Ag2Au7Ge2 (Immm) by r²SCAN => calculated energy gap 0.00 eV
SnZnAsP (I212121) by HSE06 => calculated energy gap 1.14 eV
Fd-3m ZnCr2O4(100) on F-43m GaAs(100) by r²SCAN+rVV10 => work of separation 1.72 J/m², shortest interatomic distance across the interface 1.92 Å, interface dipole barrier 0.516 eV
Ag2BeSnSe4 (silver beryllium tin selenide) (I-4) by r²SCAN+rVV10 => first-neighbor distance r(Be–Se) 2.23 Å, first-neighbor distance r(Sn–Se) 2.56 Å, first-neighbor distance r(Ag–Se) 2.63 Å
Y8P4Se3 (C2/m) by r²SCAN => formation energy from the elements -1.85 eV/atom
TiVFe (Amm2) by r²SCAN => largest local spin moment inside an integration sphere 2.15 μB
P-6m2 ZrTe(10-10) on R-3m CuCrO2(1-102) by r²SCAN+rVV10 => shortest interatomic distance across the interface 3.05 Å
HfIrAu (I4mm) by r²SCAN => real part of the relative permittivity at 633 nm 9.1, optical dielectric constant (imaginary part, 633 nm) 12